First-principles data

formula & space group & functional & colour CIELAB (L*) & colour CIELAB (a*) & colour CIELAB (b*) & colour CIELAB (C*) \\
\hline
MgPd$_3$Zn$_2$ & P4/mmm, no. 123 & DFT-r2SCAN & 80 & 2 & 6 & 7 \\
CaMg$_2$Ga & P4/nmm, no. 129 & DFT-r2SCAN & 88 & -2 & -2 & 3 \\